crystal & space group & method & remark & total spin moment [μB per formula unit] \\
\hline
Zr4AsN3 & P63/mmc & r2SCAN & - & 0.00 \\
NaCeSe2 & R-3m & LDA & - & 1.0 \\
Na$_2$SnAs$_2$ & No. 36 & r2SCAN+rVV10 & - & 0.00 \\
Mn$_2$SnAl & No. 123 & HLE17 & another spin order may be lower & 6.47 \\
SrPd$_5$Pt$_3$TlSi$_8$ & No. 6 & r2SCAN & - & 0.00 \\
K$_2$CdSiS$_4$ & No. 5 & HSEsol & - & 0.00 \\
CsNa2Pb2Cl7 & P4/mmm & r2SCAN & - & 0.00 \\
La$_3$CuAl$_2$O$_9$ & No. 164 & r2SCAN & - & 0.00 \\
KPtN & No. 131 & r2SCAN & - & 0.00 \\
cubic perovskite CsMgCl$_3$ & No. 221 & r2SCAN+rVV10 & - & 0.00 \\
CdO2Sr & R-3m, No. 166 & HSE06 & - & 0.00 \\
BiGaO$_4$ & No. 65 & HSE06 & - & 0.00 \\
CaPd$_4$P$_3$ & No. 62 & r2SCAN & - & 0.00 \\
Nb$_6$FeRh & No. 139 & r2SCAN & - & 0.00 \\
cubic antiperovskite Ca$_3$AsN & - & r2SCAN+rVV10 & - & 0.00 \\
MnC6N2H4Br2 & #4 & r2SCAN+rVV10 & - & 0.00 \\
ullmannite-type NiSbSe & - & r2SCAN+rVV10 & - & 0.00 \\
MoVSe$_2$Te$_2$ & No. 6 & HSE06 & another spin order may be lower & 0.97 \\
NiRuOF$_7$ & No. 12 & r2SCAN+U & - & 0.00 \\
TiMnSi & Pnma & r2SCAN & - & 0.00 \\
orthoferrite SmFeO3 & Pnma & optB88-vdW & in its own antiferromagnetic order; 4f moments left out & 0.00 \\
Fr$_2$BiCu$_3$F$_{11}$ & No. 8 & r2SCAN+U & the magnetic order is undecided & 1.00 \\
6H-perovskite Ba$_3$CuRu$_2$O$_9$ & No. 63 & r2SCAN & - & 0.00 \\
Rb$_3$KAu$_2$Sb$_2$ & No. 6 & r2SCAN & - & 0.00 \\